r2SCAN+rVV10 run on BaLuYSn2Se (Pmmn), wavelength: 633, thickness: 10 finished: least plasma energy over polarisations = 1.30 eV, ratio of the second-greatest to the greatest of the three principal plasma energies = 0.45, reflectance at 633 nm = 36 %, plasmonic quality −ε1/ε2 at 633 nm = 0.00, lightness L* = 69, redness a* = -3
DFT-r2SCAN run on Sc18CO6N11 (Pmm2) finished: least plasma energy over polarisations = 4.38 eV, ratio of the second-greatest to the greatest of the three principal plasma energies = 0.90, share of sunlight that a flat surface absorbs = 48 %, transmittance of daylight through a film 200 nm thick = 21 %, plasmonic quality −ε1/ε2 at 555 nm = 0.00, reflectance at 555 nm = 7 %
DFT-r2SCAN run on MgTi2Ta2N5 (R-3m) finished: least plasma energy over polarisations = 2.42 eV, ratio of the second-greatest to the greatest of the three principal plasma energies = 0.93, share of sunlight that a flat surface absorbs = 48 %, transmittance of daylight through a film 200 nm thick = 0.00 %, plasmonic quality −ε1/ε2 at 555 nm = 0.43, reflectance at 555 nm = 54 %
DFT-PBEsol run on Au10Ga2Al33N35 (P3m1), wavelength: 555, thickness: 200 finished: least plasma energy over polarisations = 0.00 eV, ratio of the second-greatest to the greatest of the three principal plasma energies = 1, reflectance at 555 nm = 12 %, plasmonic quality −ε1/ε2 at 555 nm = 0.00, lightness L* = 42, redness a* = -2
DFT-r2SCAN run on Sr3Ca2Ge (P4132), wavelength: 633, thickness: 10 finished: least plasma energy over polarisations = 1.04 eV, ratio of the second-greatest to the greatest of the three principal plasma energies = 1, reflectance at 633 nm = 60 %, plasmonic quality −ε1/ε2 at 633 nm = 0.67, lightness L* = 82, redness a* = -4
DFT-r2SCAN run on Cu2Si2As3P (Pmn21), wavelength: 633, thickness: 10 finished: least plasma energy over polarisations = 2.76 eV, ratio of the second-greatest to the greatest of the three principal plasma energies = 0.68, reflectance at 633 nm = 29 %, plasmonic quality −ε1/ε2 at 633 nm = 0.00, lightness L* = 62, redness a* = 0.00
DFT-r2SCAN run on Sc7O2N5 (C2/m) finished: least plasma energy over polarisations = 4.47 eV, ratio of the second-greatest to the greatest of the three principal plasma energies = 0.94, share of sunlight that a flat surface absorbs = 45 %, transmittance of daylight through a film 10 nm thick = 95 %, plasmonic quality −ε1/ε2 at 633 nm = 0.55, reflectance at 633 nm = 34 %
DFT-r2SCAN run on K3SrSi8 (P6/mmm) finished: least plasma energy over polarisations = 1.87 eV, ratio of the second-greatest to the greatest of the three principal plasma energies = 1, share of sunlight that a flat surface absorbs = 50 %, transmittance of daylight through a film 10 nm thick = 87 %, plasmonic quality −ε1/ε2 at 633 nm = 0.00, reflectance at 633 nm = 43 %